r2SCAN meta-GGA run on cubic hafnium nickel arsenide Hf3Ni3As4 (space group I-43d), T/K = 600 finished: frequency at 50% cumulative lattice thermal conductivity = 37 cm^-1, frequency at 90% cumulative lattice thermal conductivity = 123 cm^-1
r2SCAN meta-GGA run on monoclinic SnHgCu2Se2S2 (space group C2), T/K = 300 finished: frequency at 50% cumulative lattice thermal conductivity = 21 cm^-1, frequency at 90% cumulative lattice thermal conductivity = 71 cm^-1